Calculated properties

## W$_{3}$S$_{4}$Se$_{2}$ (Cm, No. 8)
PET-MAD-S 1.6+D3(BJ) (machine-learned potential) results
cell volume: 336.6 Å³
number of atoms in the cell: 18
volume per atom: 18.70 Å³

## HgCdSe$_{2}$ (P$\bar{4}$m2, No. 115)
PET-MAD-S 1.6 (machine-learned potential) results
unit cell volume: 117.3 Å³
number of formula units Z: 1

## WMoNb$_{2}$V$_{4}$S$_{16}$ (Amm2, No. 38)
rVV10 results
cell volume (48 atoms): 895.5 Å³

## Al4BiAs2Sb (R3m)
PBEsol+D3(BJ)-ATM+SOC results
cell volume (hexagonal axes): 618.7 Å³
number of atoms in the cell: 24
volume per atom: 25.78 Å³

## Sr2PN (Cm)
HISS results
remark: doubtful: it relaxed to a cell whose proportions differ from the given one's by over 8%
unit cell volume (16 atoms): 426.0 Å³

## PuCaLi$_{2}$F$_{8}$ (I$\bar{4}$, No. 82)
r²SCAN results
volume of the conventional unit cell: 293.8 Å³
number of formula units Z: 2

## TiCu$_{2}$BaS$_{3}$Se (P1, No. 1)
PET-OMat-S (machine-learned potential) results
unit-cell volume (8 atoms): 190.7 Å³

## Y$_{4}$La (R$\bar{3}$m, No. 166)
HSE results
unit cell volume (hexagonal axes, Z = 3): 516.8 Å³

## W$_{2}$Ti$_{2}$C$_{3}$ (C2/m, No. 12)
r²SCAN results
volume of the unit cell: 158.0 Å³
number of formula units Z: 2
volume per atom: 11.28 Å³

## Au2Al (Fm-3m)
r²SCAN results
volume of the unit cell: 220.5 Å³
number of formula units Z: 4
volume per atom: 18.37 Å³

## Ir2NiCuAl4 (Cmmm)
GGA-PBE results
cell volume: 211.7 Å³
number of formula units Z: 2
volume per atom: 13.23 Å³

## Eu$_{2}$O$_{2}$(SO$_{4}$) (europium oxysulfate) (C2/c, No. 15)
GGA-PBE results
unit cell volume: 463.0 Å³
number of formula units Z: 4